## Cs2TeO4 in Pnma
r²SCAN+rVV10 results
total spin moment per formula unit: 0.00 μB

## CuRuO3 in R-3m
r²SCAN+U results
remark: the magnetic order is undecided
total spin moment per formula unit: 1.5 μB

## NiCo2Ir2ZnGa2 in P4mm
DFT-PBEsol results
remark: another spin order may be lower
total spin moment per formula unit: 2.43 μB

## HfCd in P-3m1
DFT (r2SCAN) results
total spin moment per formula unit: 0.00 μB

## BiInSi2Te6 in P312
r²SCAN+rVV10 results
total spin moment per formula unit: 0.00 μB

## Cs2AlF5 (cesium pentafluoroaluminate) in P4/mmm
DFT-PBE results
total spin moment per formula unit: 0.00 μB

## SrMoF6 in C2/m
r²SCAN+U results
remark: the magnetic order is undecided
total spin moment per formula unit: 0.00 μB

## TiPt3SSe7 in P3m1
r²SCAN+D3(BJ)-ATM results
total spin moment per formula unit: 0.16 μB

## V7S8 in P-1
DFT (r2SCAN) results
total spin moment per formula unit: 0.00 μB

## Lu2Be2GeO7 in P-421m
DFT (r2SCAN) results
total spin moment per formula unit: 0.00 μB

## SmCo2B2 in I4/mmm
DFT (r2SCAN) results
remark: 4f moments left out
total spin moment per formula unit: 0.00 μB

## PtFeCo3Ni3 in P4mm
DFT-PBEsol results
remark: another spin order may be lower
total spin moment per formula unit: 10.1 μB

## Y2Co15Ni2 in R-3m
DFT (r2SCAN) results
total spin moment per formula unit: 26.38 μB

## Fe7Co in R-3m
AM05 results
total spin moment per formula unit: 17.98 μB

## NpCuS2 in P21/c
DFT (LDA) results
total spin moment per formula unit: 4.0 μB

## V4I3Br5 in Cm
LDA+U results
remark: not the ground state
total spin moment per formula unit: 12.0 μB

## sulvanite Cu3NbTe4 in P-43m
DFT (r2SCAN) results
total spin moment per formula unit: 0.00 μB

## Ni2As in P4/nmm
DFT (r2SCAN) results
total spin moment per formula unit: 0.00 μB

## CeHg3Se2F6 in P-3m1
r²SCAN+D4 results
total spin moment per formula unit: 0.00 μB

## CsMnVO4 in F-43m
r²SCAN+U results
total spin moment per formula unit: 0.00 μB

## EuSb2O4I in P4/mmm
DFT (r2SCAN) results
remark: other calculations of this phase find no net moment
total spin moment per formula unit: 6.09 μB

## NaInSnSe4 in I-4
r²SCAN+rVV10 results
total spin moment per formula unit: 0.00 μB

## CaAl2(PO4)2F2 in C2
r²SCAN+U results
total spin moment per formula unit: 0.00 μB

## GdHf2Ge2 in I4/mmm
DFT-PBE results
remark: another spin order may be lower
total spin moment per formula unit: 7.12 μB

## Zr4P5Se3 in P4mm
r²SCAN+rVV10 results
total spin moment per formula unit: 0.00 μB

## Li7Sn in Im-3m
DFT (r2SCAN) results
total spin moment per formula unit: 0.89 μB

## NaLi2BO3 in Pmmn
DFT (r2SCAN) results
total spin moment per formula unit: 0.00 μB

## Tl2FeF5 in C2/c
DFT (r2SCAN) results
total spin moment per formula unit: 0.00 μB

## EuIrCuZn in R3m
DFT (r2SCAN) results
remark: another spin order may be lower
total spin moment per formula unit: 7.02 μB

## Fe3IrSi4 in R3
DFT (r2SCAN) results
total spin moment per formula unit: 0.00 μB

## Sr2Ce2O5 in Cmcm
DFT (r2SCAN) results
remark: the magnetic order is undecided
total spin moment per formula unit: 2.00 μB

## ScUS3 in Cmcm
DFT (r2SCAN) results
total spin moment per formula unit: 0.00 μB